Simulation summary

Compound  Symmetry  Method  Monolayer work function [eV]  Monolayer total magnetic moment [μB per formula unit]  Vertical distance between the top and bottom atoms of a layer [angstrom]  Basal spacing of the crystal [angstrom]  Shortest interlayer contact distance d_min [angstrom]
manganese chromium telluride (MnCr2Te6)  C2/m  r2SCAN+rVV10  5.36  8.09  3.39  6.07  3.73